First-principles data

2H-SnS2 [P-3m1, no. 164] / r²SCAN+rVV10 / cell volume (Z = 1) 69.24 Å³
MgZn2-type BaMg2 / r²SCAN / cell volume (Z = 4) 405.5 Å³ / volume per atom 33.79 Å³